Simulation summary

## Fe2Pt3Ni2 in Cm
GGA-PBEsol results
length of lattice vector a: 8.700 Å
unit-cell parameter b: 2.672 Å
lattice parameter c: 7.785 Å
density: 14.99 g/cc
average nearest-neighbor distance: 2.531 Å
conventional unit cell angle β: 94.59 degrees

## PbRu2ZrO6 in R3, Ag substituting for Pb, 1 in 4
r²SCAN results
energy of substitution: 1.15 eV

## antifluorite Mg2Sn
HSE results
theoretical energy gap: 0.18 eV
experimental value: band gap 0.33 eV (0 K, indirect)

## LuNi2Si2 in I4/mmm
r²SCAN results
E_form: -0.84 eV/atom

## WSi2/Ga2AsSb(001) Schottky junction
r2SCAN with HSE06 band edges results
remark: this method failed a lab check: a barrier's change between two contacts on one III–V crystal; this method failed a lab check: a barrier's change between two nitrides or other such compounds on Si or Ge
ΦBn: 0.11 eV
ΦBp: 0.30 eV

## hexagonal NbN(10-10)/BaNb4O6(001) interface
r2SCAN+rVV10 results
work of separation W_sep: 2.12 J m-2
minimum atom–atom distance between film and substrate: 2.15 Å
contact potential Vc: 2.33 eV

## ordered SrSe0.75S0.25 in R-3m, S vacancy defect (Vac_S)
r2SCAN+rVV10 with HSE06 band edges results
remark: further charges may be stable
zero-phonon transition energy for electron capture by the q = +2 defect: 1.85 eV
average phonon energy ⟨ħω⟩ for electron trapping at a defect of charge +2: 19 meV

## Pt8Te in I4/mmm
r²SCAN results
platinum 5d occupation number per atom: 9.0
occupied Pt 5d band center relative to the Fermi level: -3.27 eV
tellurium 5s occupation number per atom: 1.9
occupied Te 5s band center relative to the Fermi level: -12.43 eV
tellurium 5p occupation number per atom: 3.6
occupied Te 5p band center relative to the Fermi level: -6.41 eV

## Mg8InGa2 in C2/m
r²SCAN results
real part of the dielectric function at 633 nm: -24
imaginary part of the dielectric function at 633 nm: 36

## K2Ge3Te5 in C2/m
HSE results
theoretical lowest direct bandgap: 0.39 eV
theoretical electronic band gap Eg with SOC included: 0.28 eV
theoretical spin-orbit-corrected direct band-gap energy: 0.35 eV

## Zr3FeZn2 in Cmmm
r²SCAN results
Zr 4d partial density of states at the Fermi level per eV per Zr atom: 0.77
Fe 3d partial density of states at the Fermi level per eV per Fe atom: 0.38
Zn 3d partial density of states at the Fermi level per eV per Zn atom: 0.015

## tokyoite (Ba2MnV2O8(OH)), (1 0 -1) surface, terminated by 2 O (out of BaO2), with Ba (out of BaO2) and 2 V beneath
r2SCAN+U results
site-projected magnetic moment of the outermost Mn atoms: 3.33 Bohr magnetons

## Zr4Au in C2/m
PET-OMAD-S (machine-learned potential) results
lowest optical-branch frequency at the BZ center (negative for an imaginary mode): 69.29 1/cm

## double perovskite Sr2YSbO6, (1 0 -1) surface, O-terminated, with O and O beneath
r²SCAN results
occupied surface-state level above the bulk VBM: 0.60 eV
empty surface state depth below EC: 1.31 eV
isotropic surface stress f (tensile positive): 1.3 N/m

## FeSi4As4 in P1, As vacancy, site 1a at 0.16 0.02 0.31, in the growth that favours it most
r2SCAN with HSE06 band edges results
remark: further charges may be stable
energy of formation for net charge +1 with the electron chemical potential at the VBM: 1.69 eV
energy of formation for net charge 0 with the electron chemical potential at the VBM: 2.42 eV
energy of formation for net charge -1 with the electron chemical potential at the VBM: 3.41 eV
energy of formation for net charge -2 with the electron chemical potential at the VBM: 4.83 eV
energy of formation for net charge -3 with the electron chemical potential at the VBM: 6.15 eV

## LaMnAs2 in P4/nmm
r²SCAN results
magnetization M: 0.00 μB per atom